Computed values

Q: What does r2SCAN with independent particles and HSE06's gap give for Zn$_2$SnO$_4$ (zinc tin oxide) [R-3]?
A: The Abbe number is 21.3, the spread in the absorption edge across light polarizations is 0.13 eV and the theoretical maximum solar cell efficiency for a film 500 nm thick is 3.1 %.